Calculated properties

Task: estimate the LDA result for K2GeBr6 (I4/m, no. 87).
Answer: cell volume 496.2 Å³, number of formula units Z 2 and volume per atom 27.57 Å³

Task: estimate the r2SCAN+rVV10 result for NaRh2ZnAs (I4/mmm).
Answer: cell volume (20 atoms) 329.2 Å³ and volume per atom 16.46 Å³

Q: What does PBE0 give for GaAsO4 (gallium arsenate) (C2221, no. 20)?
A: The cell volume is 379.7 Å³, the number of formula units Z is 4 and the volume per atom is 15.82 Å³.

Task: estimate the HSE06 result for TiAgGa (P4/nmm).
Answer: cell volume (6 atoms) 99.56 Å³ and volume per atom 16.59 Å³

Q: What does r2SCAN+rVV10 give for Nd2BaS4 (Pnma, no. 62)?
A: The cell volume is 749.8 Å³ and the number of formula units Z is 4.

Q: What does HSE06 give for NiDySb (F-43m, no. 216)?
A: The cell volume is 250.6 Å³ and the number of atoms in the cell is 12.

Task: estimate the SevenNet-l3i5 (machine-learned potential) result for VAlNa4O6 (F222, no. 22).
Answer: cell volume 1025 Å³ and number of atoms in the cell 96

Q: What does r2SCAN give for Nb2Ta (I4/mmm, no. 139)?
A: The cell volume is 108.1 Å³ and the number of formula units Z is 2.

Q: What does r2SCAN give for α-sodium ferrite (remark: not the ground state)?
A: The cell volume (hexagonal axes) is 126.8 Å³ and the number of formula units Z is 3.

Task: estimate the r2SCAN+rVV10 result for Pt3MnSe8 (C2/m, no. 12).
Answer: cell volume 509.2 Å³ and number of atoms in the cell 24

Task: estimate the r2SCAN result for Ni5Mn4Li3Ge4 (P-43m, no. 215).
Answer: cell volume (16 atoms) 196.0 Å³ and volume per atom 12.25 Å³

Q: What does r2SCAN give for Al7AuSr2 (P-4m2, no. 115)?
A: The cell volume is 217.3 Å³ and the number of formula units Z is 1.

Task: estimate the r2SCAN+rVV10 result for TaI5Cl6 (P-1, no. 2).
Answer: cell volume (Z = 1) 410.3 Å³ and volume per atom 34.19 Å³

Q: What does PET-OMat-S (machine-learned potential) give for BaNbMnAs2 (I-4m2)?
A: The cell volume (10 atoms) is 229.7 Å³.

Q: What does PBEsol give for InGa2P2As (P3m1)?
A: The cell volume is 135.8 Å³, the number of formula units Z is 1 and the volume per atom is 22.64 Å³.

Task: estimate the HSE12s result for GaCo2PtSc4 (R-3m, no. 166) (remark: doubtful).
Answer: cell volume (hexagonal axes, Z = 3) 426.7 Å³ and volume per atom 17.78 Å³

Q: What does PET-OMat-S (machine-learned potential) give for CdSe (cadmium selenide) (I4/m, no. 87)?
A: The cell volume (Z = 8) is 570.5 Å³.

Task: estimate the r2SCAN+rVV10 result for BiIrMg (F-43m, no. 216).
Answer: cell volume 258.4 Å³ and number of atoms in the cell 12

Q: What does r2SCAN+D4 give for zircon-type holmium orthovanadate?
A: The cell volume is 312.0 Å³ and the number of formula units Z is 4.

Task: estimate the PBE result for Zr2BiRbO6 (P4/mmm, no. 123).
Answer: cell volume 145.5 Å³ and number of atoms in the cell 10

Task: estimate the LDA result for body-centered cubic rubidium.
Answer: cell volume 158.2 Å³ and number of atoms in the cell 2

Q: What does r2SCAN give for InPt3Ge5 (Imm2, no. 44)?
A: The cell volume (18 atoms) is 336.4 Å³.

Q: What does r2SCAN+rVV10 give for CaCl2 (Pca21)?
A: The cell volume (Z = 4) is 296.6 Å³.

Q: What does PET-MAD-S 1.6 (machine-learned potential) give for CdCaK2Sb2 (P-4m2, no. 115)?
A: The cell volume (6 atoms) is 208.0 Å³ and the volume per atom is 34.67 Å³.

Task: estimate the LDA result for Li2PbSe3 (Imm2).
Answer: cell volume 297.6 Å³ and number of atoms in the cell 12

Q: What does r2SCAN give for CuSrBaSF3 (P4/nmm, no. 129)?
A: The cell volume is 248.9 Å³, the number of formula units Z is 2 and the volume per atom is 17.78 Å³.

Q: What does r2SCAN give for Sc2Se3 (Fddd)?
A: The cell volume (80 atoms) is 1939 Å³.

Q: What does r2SCAN give for PdLa2Ge6 (Cmce, no. 64)?
A: The cell volume (Z = 8) is 1563 Å³.

Q: What does r2SCAN give for AlCdAgTe3 (Cm, no. 8)?
A: The cell volume (12 atoms) is 387.1 Å³.

Task: estimate the PET-MAD-S 1.6 (machine-learned potential) result for Ga2NAs (P3m1).
Answer: cell volume 265.8 Å³ and number of formula units Z 4

Task: estimate the rVV10 result for C20H8N2S4 (P21/c, no. 14).
Answer: cell volume (68 atoms) 782.8 Å³

Task: estimate the PBEsol result for Pb4CdS5 (Immm).
Answer: cell volume 490.1 Å³ and number of formula units Z 2